intermetallic Ca3Mg2Al (P4/mmm) | r2SCAN | states at the Fermi level per eV per atom of its element (Ca 3d) 0.61 | states at the Fermi level per eV per atom of its element (Al 3p) 0.55
intermetallic LaRu3Ga2 (P6/mmm) | r2SCAN | states at the Fermi level per eV per atom of its element (La 5d) 0.47 | states at the Fermi level per eV per atom of its element (La 4f) 0.072 | states at the Fermi level per eV per atom of its element (Ru 4d) 0.93 | states at the Fermi level per eV per atom of its element (Ga 4s) 0.038 | states at the Fermi level per eV per atom of its element (Ga 4p) 0.27
intermetallic TiVMn2 (P4/mmm) | r2SCAN | states at the Fermi level per eV per atom of its element (Ti 3d) 0.85 | states at the Fermi level per eV per atom of its element (V 3d) 0.46 | states at the Fermi level per eV per atom of its element (Mn 3d) 0.73
Tm2OsB6 (thulium osmium boride) (Pbam) | r2SCAN | states at the Fermi level per eV per atom of its element (Tm 5d) 0.15 | states at the Fermi level per eV per atom of its element (Os 5d) 0.10 | states at the Fermi level per eV per atom of its element (B 2p) 0.029
intermetallic Pt4Cu2Ga (P1) | r2SCAN | states at the Fermi level per eV per atom of its element (Pt 5d) 0.47 | states at the Fermi level per eV per atom of its element (Cu 3d) 0.13 | states at the Fermi level per eV per atom of its element (Ga 4s) 0.070 | states at the Fermi level per eV per atom of its element (Ga 4p) 0.19
intermetallic HfPd8 (I4/mmm) | r2SCAN | states at the Fermi level per eV per atom of its element (Hf 5d) 0.25 | states at the Fermi level per eV per atom of its element (Pd 4d) 0.79
Zr3MnSi2 (zirconium manganese silicide) (Pnma) | r2SCAN | states at the Fermi level per eV per atom of its element (Zr 4d) 0.70 | states at the Fermi level per eV per atom of its element (Mn 3d) 0.71 | states at the Fermi level per eV per atom of its element (Si 3p) 0.14
CeCo9Ga4 (I4/mcm) | r2SCAN | states at the Fermi level per eV per atom of its element (Ce 5d) 0.52 | states at the Fermi level per eV per atom of its element (Ce 4f) 2.75 | states at the Fermi level per eV per atom of its element (Co 3d) 0.96 | states at the Fermi level per eV per atom of its element (Ga 4s) 0.033 | states at the Fermi level per eV per atom of its element (Ga 4p) 0.36
intermetallic SrIr2Sn2 (I4/mmm) | r2SCAN | states at the Fermi level per eV per atom of its element (Sr 4d) 0.46 | states at the Fermi level per eV per atom of its element (Ir 5d) 0.78 | states at the Fermi level per eV per atom of its element (Sn 5s) 0.051 | states at the Fermi level per eV per atom of its element (Sn 5p) 0.35
CaMgAl (Amm2) | r2SCAN | states at the Fermi level per eV per atom of its element (Ca 3d) 0.55 | states at the Fermi level per eV per atom of its element (Al 3p) 0.47
DyRhGe (Pnma) | r2SCAN | states at the Fermi level per eV per atom of its element (Dy 5d) 0.42 | states at the Fermi level per eV per atom of its element (Rh 4d) 0.38 | states at the Fermi level per eV per atom of its element (Ge 4s) 0.025 | states at the Fermi level per eV per atom of its element (Ge 4p) 0.31
intermetallic Ti2Co2CuAl5 (P4/mbm) | r2SCAN | states at the Fermi level per eV per atom of its element (Ti 3d) 0.68 | states at the Fermi level per eV per atom of its element (Co 3d) 0.46 | states at the Fermi level per eV per atom of its element (Cu 3d) 0.070 | states at the Fermi level per eV per atom of its element (Al 3p) 0.18
Ir3PtCu2B3 (iridium platinum copper boride) (Amm2) | r2SCAN | states at the Fermi level per eV per atom of its element (Ir 5d) 0.29 | states at the Fermi level per eV per atom of its element (Pt 5d) 0.24 | states at the Fermi level per eV per atom of its element (Cu 3d) 0.11 | states at the Fermi level per eV per atom of its element (B 2p) 0.11
TlGeVTe3 (P21/m) | r2SCAN+rVV10 | states at the Fermi level per eV per atom of its element (Tl 6s) 0.003 | states at the Fermi level per eV per atom of its element (Tl 6p) 0.037 | states at the Fermi level per eV per atom of its element (Ge 4s) 0.008 | states at the Fermi level per eV per atom of its element (Ge 4p) 0.013 | states at the Fermi level per eV per atom of its element (V 3d) 0.45 | states at the Fermi level per eV per atom of its element (Te 5s) 0.002
intermetallic Nb13Rh3 (Amm2) | r2SCAN | states at the Fermi level per eV per atom of its element (Nb 4d) 0.67 | states at the Fermi level per eV per atom of its element (Rh 4d) 0.57
Fe2Ge (iron germanide) (P-3m1) | r2SCAN | states at the Fermi level per eV per atom of its element (Fe 3d) 0.70 | states at the Fermi level per eV per atom of its element (Ge 4s) 0.051 | states at the Fermi level per eV per atom of its element (Ge 4p) 0.20
intermetallic LaAu12Al6 (R-3m) | r2SCAN | states at the Fermi level per eV per atom of its element (La 5d) 0.46 | states at the Fermi level per eV per atom of its element (La 4f) 0.094 | states at the Fermi level per eV per atom of its element (Au 5d) 0.070 | states at the Fermi level per eV per atom of its element (Al 3p) 0.28
Sc4C7 (P21/c) | r2SCAN | states at the Fermi level per eV per atom of its element (Sc 3d) 0.039 | states at the Fermi level per eV per atom of its element (C 2p) 0.023
BaPd2Ga5 (Immm) | r2SCAN | states at the Fermi level per eV per atom of its element (Ba 5d) 0.27 | states at the Fermi level per eV per atom of its element (Pd 4d) 0.17 | states at the Fermi level per eV per atom of its element (Ga 4s) 0.050 | states at the Fermi level per eV per atom of its element (Ga 4p) 0.27
Y2MgPt2 (P4/mbm) | r2SCAN | states at the Fermi level per eV per atom of its element (Y 4d) 0.93 | states at the Fermi level per eV per atom of its element (Pt 5d) 0.15
intermetallic Y4Ag2InAl (R-3m) | r2SCAN | states at the Fermi level per eV per atom of its element (Y 4d) 0.97 | states at the Fermi level per eV per atom of its element (Ag 4d) 0.072 | states at the Fermi level per eV per atom of its element (In 5s) 0.005 | states at the Fermi level per eV per atom of its element (In 5p) 0.15 | states at the Fermi level per eV per atom of its element (Al 3p) 0.13
intermetallic Ba8Pd2PtIn (P2/m) | r2SCAN | states at the Fermi level per eV per atom of its element (Ba 5d) 0.50 | states at the Fermi level per eV per atom of its element (Pd 4d) 0.030 | states at the Fermi level per eV per atom of its element (Pt 5d) 0.035 | states at the Fermi level per eV per atom of its element (In 5s) 0.034 | states at the Fermi level per eV per atom of its element (In 5p) 1.07
intermetallic TaRhIr2 (P4/mmm) | r2SCAN | states at the Fermi level per eV per atom of its element (Ta 5d) 0.13 | states at the Fermi level per eV per atom of its element (Rh 4d) 0.33 | states at the Fermi level per eV per atom of its element (Ir 5d) 0.38
NbCo2Pd (P4/mmm) | r2SCAN | states at the Fermi level per eV per atom of its element (Nb 4d) 0.19 | states at the Fermi level per eV per atom of its element (Co 3d) 0.39 | states at the Fermi level per eV per atom of its element (Pd 4d) 0.10